Q: What does r2SCAN+U give for VCa2O4 (I-42d, #122)?
A: The bulk modulus is 79 GPa.

Q: What does r²SCAN give for V7Ni6 (R-3m)?
A: The largest sphere-integrated spin magnetisation is 1.50 μ_B.

Task: estimate the B1WC result for SnHgLi2S2Se2 (Fmm2, #42).
Answer: calculated bandgap energy 1.96 eV

Q: What does r²SCAN give for Te substituting for Br in CsBrF6 (R-3m) (1 in 4)?
A: The cell parameter a is 5.748 Å, the lattice parameter c is 15.66 Å, the mean dopant–neighbour distance over the 6 closest atoms is 1.957 Å and the relative change in volume per atom is 1.349 %.